Calculated properties

Within r²SCAN, Ni5Zn3 (Cmmm) is found to have a volume of the conventional unit cell of 180.6 Å³ and a number of atoms in the cell of 16.
CsVHP3O10 (C2/c) was studied in r2SCAN+U, where its volume of the conventional unit cell equals 900.5 Å³ and its number of atoms in the cell equals 64.